[HSE06 hybrid DFT] MgScCu2 (Fm-3m): conventional cell volume (Z = 4) = 263.8 Å³
[DFT (PBE)] SnSi4Ge2C3 (Cm): unit cell volume = 309.6 Å³, number of atoms in the cell = 20
[r2SCAN+U] MnSiF6 (manganese fluorosilicate) (P312): volume of the conventional unit cell (8 atoms) = 90.40 Å³, volume per atom = 11.30 Å³
[HSE06+D3(BJ)] orthorhombic copper monotelluride: unit cell volume = 81.57 Å³, number of atoms in the cell = 4
[r2SCAN meta-GGA] NiP2 (nickel diphosphide) (Pnma): unit cell volume (Z = 4) = 178.6 Å³
[r2SCAN meta-GGA] pyrochlore yttrium dititanate: unit cell volume = 1029 Å³, number of atoms in the cell = 88
[r2SCAN meta-GGA] ScNiGa4 (Cmcm): unit cell volume = 378.5 Å³, number of atoms in the cell = 24
[r2SCAN meta-GGA] YCo4Al (Cmmm): cell volume (12 atoms) = 174.8 Å³
[PET-OMat-S (machine-learned potential)] LiPtInPb (F-43m): unit cell volume (Z = 4) = 319.4 Å³
[DFT (PBE)] B2 CaPd: unit cell volume (2 atoms) = 44.23 Å³
[DFT (PBEsol)] Ag2CuTaTe4 (P-42m): volume of the unit cell = 232.7 Å³, number of formula units Z = 1
[DFT-LDA] rock-salt lanthanum monotelluride: volume of the conventional unit cell (Z = 4) = 256.2 Å³
[HSE06 hybrid DFT] LaAu2Sn2 (I4/mmm): volume of the unit cell = 244.9 Å³, number of formula units Z = 2
[EAM (force field)] Pt6Ag5 (C2/m): volume of the conventional unit cell (Z = 2) = 339.1 Å³
[r2SCAN meta-GGA] Mg4HgS5 (I4/m): cell volume V = 369.2 Å³, number of formula units Z = 2
[MACE-MPA-0 (machine-learned potential)] TiFe2Pd (P4mm): unit cell volume (Z = 1) = 54.85 Å³
[r2SCAN+rVV10] PdGeS4 (P2/m): unit cell volume (Z = 1) = 118.0 Å³, volume per atom = 19.67 Å³
[r2SCAN meta-GGA] CaCo2AlSi2 (Pmm2): cell volume V = 272.0 Å³, number of formula units Z = 3
[optB88-vdW] Mg4STe3 (Cm): cell volume V = 499.3 Å³, number of formula units Z = 2
[r2SCAN+D4] Th2SiCl2 (P-3m1): volume of the conventional unit cell (Z = 1) = 142.1 Å³
[r2SCAN meta-GGA] CoCuAl2 (Imm2): unit cell volume (8 atoms) = 97.42 Å³, volume per atom = 12.18 Å³
[DFT (PBEsol)] Rh6SiAsP (I4mm): unit cell volume = 258.7 Å³, number of formula units Z = 2, volume per atom = 14.37 Å³
[PET-OMat-S (machine-learned potential)] HfSi5C4Ge2 (Pmm2): volume of the unit cell = 173.5 Å³, number of formula units Z = 1, volume per atom = 14.46 Å³
[HSEsol] Zr2InAs (R3m): volume of the unit cell (hexagonal axes) = 260.6 Å³, number of atoms in the cell = 12, volume per atom = 21.71 Å³
[r2SCAN+rVV10] BaF2 (barium fluoride) (P-3m1): unit cell volume (Z = 1) = 58.17 Å³
[r2SCAN meta-GGA] VNi4S4 (I-42m): volume of the unit cell (18 atoms) = 271.0 Å³
[HSE06 hybrid DFT] Al5P2AsSb2 (Imm2): unit cell volume (20 atoms) = 484.1 Å³
[r2SCAN+rVV10] Rb2PdUO5 (P4/mmm): unit cell volume = 144.1 Å³, number of atoms in the cell = 9
[r2SCAN meta-GGA] LiTcNF5 (P-1): volume of the conventional unit cell = 224.0 Å³, number of formula units Z = 2, volume per atom = 14.00 Å³
[DFT-LDA] MgHg3S2Se2 (P3m1): volume of the conventional unit cell = 207.3 Å³, number of formula units Z = 1, volume per atom = 25.91 Å³
[r2SCAN+U] Cu2ZnNiO4 (P2/c): conventional cell volume (16 atoms) = 156.8 Å³
[r2SCAN meta-GGA] NaSbF6 (sodium hexafluoroantimonate) (R-3): cell volume (hexagonal axes, Z = 3) = 363.1 Å³, volume per atom = 15.13 Å³